Calculated properties

## Heusler MgNi2In
r²SCAN results
unit cell volume: 229.0 Å³
number of atoms in the cell: 16

## cubic copper thiochromite [Fd-3m]
r²SCAN results
unit cell volume (Z = 8): 951.4 Å³
volume per atom: 16.99 Å³